At the DFT-HSE06 level, CaNbRh2 (110) (space group P4/mmm, No. 123) (d_slab = 4.4 Å) shows a calculated E_gap of 0.00 eV.